Computed values

compound & symmetry & functional & result \\
\hline
Br$_{2}$IK & R$\bar{3}$m, rhombohedral & SevenNet-l3i5 (machine-learned potential) & cell volume (hexagonal axes, Z = 3) 591.8 Å³; volume per atom 49.32 Å³ \\
MgS & P6$_{3}$mc, hexagonal & SevenNet-0 (machine-learned potential) & cell volume 277.3 Å³; number of formula units Z 6; volume per atom 23.11 Å³ \\
AgCo$_{2}$Pd & P$\bar{6}$m2, hexagonal & PBE & cell volume 167.5 Å³; number of formula units Z 3 \\
AuC$_{2}$GeMo$_{4}$ & P$\bar{6}$m2, hexagonal & HSE06 & cell volume 107.2 Å³; number of formula units Z 1 \\